DFT results

IrRhP6 in C2/m by DFT (r2SCAN) => energy above the ground-state hull 0.0 meV atom⁻¹, cohesive energy 4.82 eV atom⁻¹, electronic DOS g(EF) 0.013 per eV per atom, unrenormalised electronic heat capacity coefficient 0.24 mJ/(mol K²), volumetric mass density 6.16 g/cm^3, formation enthalpy with spin-orbit coupling -0.703 eV atom⁻¹
Ca3Rh3Zn in Cmcm by DFT (r2SCAN) => energy above the ground-state hull 1 meV atom⁻¹, cohesive energy 3.90 eV atom⁻¹, electronic DOS g(EF) 0.38 per eV per atom, unrenormalised electronic heat capacity coefficient 6.23 mJ/(mol K²), volumetric mass density 5.61 g/cm^3
CrSbSe2 in R-3m by DFT (r2SCAN) => energy above the ground-state hull 91 meV atom⁻¹, cohesive energy 3.27 eV atom⁻¹, electronic DOS g(EF) 0.17 per eV per atom, unrenormalised electronic heat capacity coefficient 1.56 mJ/(mol K²), volumetric mass density 5.76 g/cm^3, formation enthalpy with spin-orbit coupling -0.497 eV atom⁻¹
Zn2PtSc2 in Cmmm by DFT (r2SCAN) => energy above the ground-state hull 93 meV atom⁻¹, cohesive energy 4.03 eV atom⁻¹, electronic DOS g(EF) 0.51 per eV per atom, unrenormalised electronic heat capacity coefficient 6.00 mJ/(mol K²), volumetric mass density 8.08 g/cm^3, formation enthalpy with spin-orbit coupling -0.685 eV atom⁻¹
ZnIrRuV in F-43m by DFT (r2SCAN) => energy above the ground-state hull 0.0 meV atom⁻¹, cohesive energy 5.35 eV atom⁻¹, electronic DOS g(EF) 0.14 per eV per atom, unrenormalised electronic heat capacity coefficient 1.32 mJ/(mol K²), volumetric mass density 12.73 g/cm^3, formation enthalpy with spin-orbit coupling -0.453 eV atom⁻¹
InAgAu2 in I-4m2 by DFT (r2SCAN) => energy above the ground-state hull 30 meV atom⁻¹, cohesive energy 3.18 eV atom⁻¹, electronic DOS g(EF) 0.28 per eV per atom, unrenormalised electronic heat capacity coefficient 2.60 mJ/(mol K²), volumetric mass density 13.95 g/cm^3, formation enthalpy with spin-orbit coupling -0.149 eV atom⁻¹
NdNi4Cd in F-43m by DFT (r2SCAN) => energy above the ground-state hull 0.0 meV atom⁻¹, electronic DOS g(EF) 0.46 per eV per atom, unrenormalised electronic heat capacity coefficient 6.48 mJ/(mol K²), volumetric mass density 9.26 g/cm^3, net magnetisation without the 4f contribution 0.73 μB per formula unit
Tl3AgBa2 in Cm by DFT (r2SCAN) => energy above the ground-state hull 17 meV atom⁻¹, cohesive energy 2.64 eV atom⁻¹, electronic DOS g(EF) 0.60 per eV per atom, unrenormalised electronic heat capacity coefficient 8.46 mJ/(mol K²), volumetric mass density 8.42 g/cm^3, formation enthalpy with spin-orbit coupling -0.488 eV atom⁻¹